Calculations on c-boron arsenide (start: r²SCAN, carriers: holes) with G0W0 from r2SCAN yield a m_h* (G0W0, lightest direction) of 0.34 mₑ, a G0W0 hole effective mass along the heaviest direction of 0.34 mₑ, a G0W0 hole density-of-states effective mass of 0.56 mₑ, an assured hole density-of-states effective mass (G0W0) of 0.56 mₑ, a hole Fermi-surface complexity factor from one-shot GW of 2.1 and an assured Fermi surface complexity factor for holes from G0W0 of 2.1.